Computed values

NbNi₂Se₂Te in P2₁/m, no. 11 by r2SCAN+rVV10 -> unit cell volume 252.6 Å³, number of formula units Z 2
CaSeO4 in I41/a by r2SCAN meta-GGA -> unit cell volume (24 atoms) 297.1 Å³